Computed values

Sc12ZrAl3 (space group P4/mmm)
functional: r²SCAN
electrons outside the atoms per formula unit: 0.57

LiMgTl (space group P6_3/mmc)
functional: r²SCAN
electrons outside the atoms per formula unit: 0.04